Simulation summary

Within r2SCAN meta-GGA, the (101) surface of orthorhombic BaLu₂O₄ in Pnma (Lu-terminated, with BaO beneath) is found to have an azimuthally averaged tensile surface stress of -1.6 N/m.
Within r2SCAN+rVV10, the (101) surface of Ba6Bi3O2 in I4/mmm (ending in Ba over O) is found to have an azimuthally averaged tensile surface stress of 0.6 N/m.
Within r2SCAN meta-GGA, the (0001) surface of 2H-Au (Au-terminated, with Au beneath) is found to have an azimuthally averaged tensile surface stress of 2.6 N/m.
Within r2SCAN meta-GGA, the (101) surface of ThCr2Si2-type TbIr₂Si₂ (Si-terminated, with Ir beneath) is found to have an azimuthally averaged tensile surface stress of 0.6 N/m.
Within r2SCAN meta-GGA, the (111) surface of cubic TaW in Fd3̄m (Ta-terminated, with W beneath) is found to have an azimuthally averaged tensile surface stress of 2.7 N/m.
Within r2SCAN meta-GGA, the (001) surface of orthorhombic Ti₂MoC₃ in Pnma (terminated by half a layer of Ti₂C₂, with Mo beneath) is found to have an azimuthally averaged tensile surface stress of 1.3 N/m.
The (010) surface of RbPSe6 in Pca21 (ending in Se over Se and 2 Se) was studied in r2SCAN+rVV10, where its azimuthally averaged tensile surface stress equals -0.1 N/m.
The (001) surface of monoclinic CaPtSi in P2₁/c (Si-terminated, with Ca beneath) was studied in r2SCAN meta-GGA, where its azimuthally averaged tensile surface stress equals 1.8 N/m.
Within r2SCAN meta-GGA, the (101) surface of tetragonal BaCuSeF in P4/nmm (Se-terminated, with CuF beneath) is found to have an azimuthally averaged tensile surface stress of 0.7 N/m.
Within r2SCAN meta-GGA, the (01-12) surface of Co2Ir3 in R-3m (ending in half a plane of Ir over Co, Ir and Ir) is found to have an azimuthally averaged tensile surface stress of 2.3 N/m.
The (100) surface of tetragonal CuAg₅ in P4/mmm (terminated by half a layer of CuAg₂, with 3 Ag beneath) was studied in r2SCAN meta-GGA, where its azimuthally averaged tensile surface stress equals 1.1 N/m.
The (001) surface of tetragonal Ag₃AsSe₄ in I4̄2m (terminated by half a layer of Ag, with 2 Se beneath) was studied in r2SCAN+rVV10, where its azimuthally averaged tensile surface stress equals 0.5 N/m.
The (201) surface of tetragonal Fe₃B₂ in P4/mbm (B-terminated, with Fe beneath) was studied in r2SCAN meta-GGA, where its azimuthally averaged tensile surface stress equals 3.4 N/m.
The (131) surface of monoclinic La₆Bi₅Te in C2/m (La₆Bi₅Te-terminated, with La₆Bi₅Te beneath) was studied in r2SCAN+rVV10, where its azimuthally averaged tensile surface stress equals 0.8 N/m.
The (001) surface of orthorhombic SrAu₃In₃ in Pmmn (Au-terminated, with 2 In beneath) was studied in r2SCAN meta-GGA, where its azimuthally averaged tensile surface stress equals 0.8 N/m.
Within r2SCAN meta-GGA, the (101) surface of orthorhombic CaAuGa in Pnma (Ca₂Au-terminated, with Ga beneath) is found to have an azimuthally averaged tensile surface stress of 0.6 N/m.
Within r2SCAN+rVV10, the (001) surface of Tl2Cu2Hf3Se8 in C2/m (ending in Se over Hf and Se) is found to have an azimuthally averaged tensile surface stress of 0.8 N/m.
Within r2SCAN meta-GGA, the (101) surface of tetragonal CaRu₂Ge₂ in I4/mmm (terminated by half a layer of Ca, with Ru beneath) is found to have an azimuthally averaged tensile surface stress of 0.7 N/m.
Within r2SCAN meta-GGA, the (110) surface of cubic MnPtSb in F4̄3m (MnPtSb-terminated, with MnPtSb beneath) is found to have an azimuthally averaged tensile surface stress of 1.0 N/m.
The (101) surface of Aurivillius-phase BaBi₂Ta₂O₉ in I4/mmm (terminated by half a layer of O, with TaO, O and O beneath) was studied in r2SCAN meta-GGA, where its azimuthally averaged tensile surface stress equals -1.9 N/m.
Within r2SCAN meta-GGA, the (101̄) surface of monoclinic TmP₅ in P2₁/m (terminated by 2 P, with TmP₂ beneath) (remark: 4f levels left out) is found to have an azimuthally averaged tensile surface stress of 0.3 N/m.
The (100) surface of tetragonal Pt₅AgSi in P4/mmm (terminated by half a layer of Pt₂Ag, with Pt₃Si beneath) was studied in r2SCAN meta-GGA, where its azimuthally averaged tensile surface stress equals 2.1 N/m.
Within r2SCAN meta-GGA, the (110) surface of tetragonal Zn₂OS in I4̄2d (Zn-terminated, with OS beneath) is found to have an azimuthally averaged tensile surface stress of 0.0 N/m.
The (111) surface of InWO4 in Cmmm (ending in O over O and InW) was studied in r2SCAN+U, where its azimuthally averaged tensile surface stress equals 1.3 N/m.